First-principles data

When InN in F-43m is calculated with DFT-r2SCAN, the imaginary part of the interband dielectric function at 0.5 eV is 3.6, the imaginary part of the interband dielectric function at 0.75 eV is 3.3, the imaginary part of the interband dielectric function at 1 eV is 3.1, the imaginary part of the interband dielectric function at 1.25 eV is 3.0, the imaginary part of the interband dielectric function at 1.5 eV is 2.9 and the imaginary part of the interband dielectric function at 2 eV is 2.7.

When MnIrO₄ in Cmmm, no. 65 is calculated with r2SCAN+U, the imaginary part of the interband dielectric function at 0.5 eV is 15, the imaginary part of the interband dielectric function at 0.75 eV is 9.1, the imaginary part of the interband dielectric function at 1 eV is 8.3, the imaginary part of the interband dielectric function at 1.25 eV is 8.1, the imaginary part of the interband dielectric function at 1.5 eV is 6.1 and the imaginary part of the interband dielectric function at 2 eV is 8.1.

When Fe6CoRu in R-3m is calculated with DFT-r2SCAN, the imaginary part of the interband dielectric function at 0.5 eV is 99, the imaginary part of the interband dielectric function at 0.75 eV is 71, the imaginary part of the interband dielectric function at 1 eV is 58, the imaginary part of the interband dielectric function at 1.25 eV is 45, the imaginary part of the interband dielectric function at 1.5 eV is 34 and the imaginary part of the interband dielectric function at 2 eV is 23.

When Ag₂AuGe in C2/c, no. 15 is calculated with DFT-r2SCAN, the imaginary part of the interband dielectric function at 0.5 eV is 69, the imaginary part of the interband dielectric function at 0.75 eV is 56, the imaginary part of the interband dielectric function at 1 eV is 43, the imaginary part of the interband dielectric function at 1.25 eV is 29, the imaginary part of the interband dielectric function at 1.5 eV is 23 and the imaginary part of the interband dielectric function at 2 eV is 15.

We ran DFT-r2SCAN on MgHf₂Pd₃ in P4/mmm, no. 123 and found that its imaginary part of the interband dielectric function at 0.5 eV is 92, its imaginary part of the interband dielectric function at 0.75 eV is 44, its imaginary part of the interband dielectric function at 1 eV is 23, its imaginary part of the interband dielectric function at 1.25 eV is 14, its imaginary part of the interband dielectric function at 1.5 eV is 12 and its imaginary part of the interband dielectric function at 2 eV is 7.7.

We ran DFT-r2SCAN on MnCoRuSn in F-43m and found that its imaginary part of the interband dielectric function at 0.5 eV is 20, its imaginary part of the interband dielectric function at 0.75 eV is 22, its imaginary part of the interband dielectric function at 1 eV is 16, its imaginary part of the interband dielectric function at 1.25 eV is 16, its imaginary part of the interband dielectric function at 1.5 eV is 19 and its imaginary part of the interband dielectric function at 2 eV is 23.

When TiHg in P4/mmm, no. 123 is calculated with DFT-r2SCAN, the imaginary part of the interband dielectric function at 3 eV is 12 and the imaginary part of the interband dielectric function at 5 eV is 19.

We ran DFT-r2SCAN on Zr2Ru5B2P in P4/mbm and found that its imaginary part of the interband dielectric function at 0.5 eV is 18, its imaginary part of the interband dielectric function at 0.75 eV is 12, its imaginary part of the interband dielectric function at 1 eV is 14, its imaginary part of the interband dielectric function at 1.25 eV is 12, its imaginary part of the interband dielectric function at 1.5 eV is 17 and its imaginary part of the interband dielectric function at 2 eV is 25.

We ran DFT-r2SCAN on Sr₂Pd₃In in R3̄m, no. 166 and found that its imaginary part of the interband dielectric function at 0.5 eV is 34, its imaginary part of the interband dielectric function at 0.75 eV is 45, its imaginary part of the interband dielectric function at 1 eV is 41, its imaginary part of the interband dielectric function at 1.25 eV is 32, its imaginary part of the interband dielectric function at 1.5 eV is 20 and its imaginary part of the interband dielectric function at 2 eV is 11.

When Ba2Pd6SnSb in C2/m is calculated with DFT-r2SCAN, the imaginary part of the interband dielectric function at 0.5 eV is 45, the imaginary part of the interband dielectric function at 0.75 eV is 30, the imaginary part of the interband dielectric function at 1 eV is 19, the imaginary part of the interband dielectric function at 1.25 eV is 18, the imaginary part of the interband dielectric function at 1.5 eV is 19 and the imaginary part of the interband dielectric function at 2 eV is 17.

When Sc₂Pd₆B in R3̄m, no. 166 is calculated with DFT-r2SCAN, the imaginary part of the interband dielectric function at 0.5 eV is 64, the imaginary part of the interband dielectric function at 0.75 eV is 25, the imaginary part of the interband dielectric function at 1 eV is 20, the imaginary part of the interband dielectric function at 1.25 eV is 18, the imaginary part of the interband dielectric function at 1.5 eV is 18 and the imaginary part of the interband dielectric function at 2 eV is 31.

When CoSbTe in Pmn2₁, no. 31 is calculated with DFT-r2SCAN, the imaginary part of the interband dielectric function at 0.5 eV is 0.29, the imaginary part of the interband dielectric function at 0.75 eV is 2.1, the imaginary part of the interband dielectric function at 1 eV is 5.3, the imaginary part of the interband dielectric function at 1.25 eV is 12, the imaginary part of the interband dielectric function at 1.5 eV is 21 and the imaginary part of the interband dielectric function at 2 eV is 23.

When Y2Pt9Al16 in Immm is calculated with DFT-r2SCAN, the imaginary part of the interband dielectric function at 3 eV is 13 and the imaginary part of the interband dielectric function at 5 eV is 7.8.

We ran DFT-r2SCAN on CaLaAuSi₃ in Fmmm, no. 69 and found that its imaginary part of the interband dielectric function at 3 eV is 15 and its imaginary part of the interband dielectric function at 5 eV is 8.0.

We ran DFT-r2SCAN on LaZn₂Ga₂ in I4/mmm, no. 139 and found that its imaginary part of the interband dielectric function at 0.5 eV is 15, its imaginary part of the interband dielectric function at 0.75 eV is 22, its imaginary part of the interband dielectric function at 1 eV is 30, its imaginary part of the interband dielectric function at 1.25 eV is 28, its imaginary part of the interband dielectric function at 1.5 eV is 23 and its imaginary part of the interband dielectric function at 2 eV is 23.

When Sr3Au4Ge4 in Immm is calculated with DFT-r2SCAN, the imaginary part of the interband dielectric function at 0.5 eV is 40, the imaginary part of the interband dielectric function at 0.75 eV is 37, the imaginary part of the interband dielectric function at 1 eV is 28, the imaginary part of the interband dielectric function at 1.25 eV is 19, the imaginary part of the interband dielectric function at 1.5 eV is 11 and the imaginary part of the interband dielectric function at 2 eV is 10.